Task: estimate the r2SCAN+U result for FeSiP3O11 [R-3c].
Answer: ΔE to next VB (same spin) 0.00 eV

Task: estimate the r2SCAN+U result for KBa2Ni2F9 [R3m].
Answer: ΔE to next VB (same spin) 0.00 eV and separation of the valence-band edges of the two spin channels 0.08 eV

Task: estimate the r2SCAN+rVV10 result for Cs2TcI4Br2 [C2/m].
Answer: ΔE to next VB (same spin) 0.15 eV

Q: What does r²SCAN give for Na3LiBi2O6 [C2/m]?
A: The ΔE to next VB (same spin) is 0.03 eV.